crystal	space group	system	method	remark	q (only stable state) [e]
zincblende gallium monoarsenide	F-43m	Zn_Ga–B_Ga center	HSE	shallow levels aren't counted	-1